Computed values

alpha-trimagnesium diantimonide | HSE06+SOC | undoped conductivity over relaxation time (a, 300 K): 0.00015 ×10¹⁸ per Ω m s | undoped conductivity over relaxation time (a, 600 K): 0.049 ×10¹⁸ per Ω m s | undoped conductivity over relaxation time (a, 900 K): 0.46 ×10¹⁸ per Ω m s | undoped conductivity over relaxation time (c, 300 K): 0.00034 ×10¹⁸ per Ω m s | undoped conductivity over relaxation time (c, 600 K): 0.10 ×10¹⁸ per Ω m s | undoped conductivity over relaxation time (c, 900 K): 0.81 ×10¹⁸ per Ω m s